DFT results

With DFT-r2SCAN, we obtain for In2Ga3As2Sb3 (Imm2, orthorhombic) a conventional cell volume of 574.4 Å³ and a number of formula units Z of 2.
Calculations on the gadolinium thallium indium selenide GdTlIn8Se6 (I4/m, tetragonal) with PBE+U yield a volume of the unit cell of 947.8 Å³ and a number of formula units Z of 2.
Calculations on CaNi2Al3 (P6/mmm) with DFT-r2SCAN yield a cell volume V (Z = 1) of 96.66 Å³.
Calculations on MgCdTeS (Cm, monoclinic) with AM05 yield a cell volume (16 atoms) of 455.1 Å³.
With vdW-DF, we obtain for the potassium lanthanum hafnium oxide KLaHf2O6 (I-42m, tetragonal) a volume of the unit cell (Z = 2) of 285.6 Å³.
With DFT-PBEsol, we obtain for the magnesium cadmium copper oxide MgCdCu2O4 (Cmmm, orthorhombic) a volume of the unit cell of 162.7 Å³, a number of atoms in the cell of 16 and a volume per atom of 10.17 Å³.
Calculations on the cesium uranium zirconium telluride CsUZrTe5 (Pmma, orthorhombic) with r2SCAN+rVV10 yield a volume of the unit cell (16 atoms) of 559.5 Å³ and a volume per atom of 34.97 Å³.
Calculations on Ti3Co4Be7Si (Fm-3m) with DFT-r2SCAN yield a cell volume V (120 atoms) of 1249 Å³ and a volume per atom of 10.41 Å³.
Calculations on the gold copper oxide AuCu7O4 (P2/m, monoclinic) with DFT-PBEsol yield a volume of the unit cell (Z = 1) of 158.1 Å³ and a volume per atom of 13.18 Å³.
Calculations on Cu3Al3SeS5 (P31m) with DFT (LDA) yield a volume of the unit cell (Z = 1) of 219.7 Å³.
Calculations on intermetallic Cd4Au4In3Sn (P-43m, cubic) with DFT-r2SCAN yield a unit cell volume of 279.1 Å³, a number of formula units Z of 1 and a volume per atom of 23.26 Å³.
Calculations on intermetallic Ir2NiAg3 (C2/m, monoclinic) with DFT-HSE06 yield a unit-cell volume of 179.7 Å³ and a number of atoms in the cell of 12.